crystal & space group & system & method & result \\
\hline
CaAg$_2$Te$_2$ (calcium silver telluride) & P$\bar{3}$m1 & electron carriers & HSE06 with spin–orbit coupling & Seebeck coefficient S at T = 300 K and doping concentration 1e+18 cm⁻³ -254 μV/K; Seebeck coefficient S at T = 300 K and doping concentration 1e+19 cm⁻³ -95 μV/K; Seebeck coefficient S at T = 300 K and doping concentration 1e+20 cm⁻³ -27 μV/K \\
wolframite-type indium vanadate & - & p-type transport & HSE06 with spin–orbit coupling & Seebeck coefficient S at T = 300 K and doping concentration 1e+18 cm⁻³ 610 μV/K; Seebeck coefficient S at T = 300 K and doping concentration 1e+19 cm⁻³ 414 μV/K; Seebeck coefficient S at T = 300 K and doping concentration 1e+20 cm⁻³ 233 μV/K; Seebeck coefficient S at T = 300 K and doping concentration 1e+21 cm⁻³ 96 μV/K \\